Computed values

CuS2O6F2 (space group P-1, triclinic)
functional: r²SCAN+U+rVV10
formation energy from the elements: -1.5 eV per atom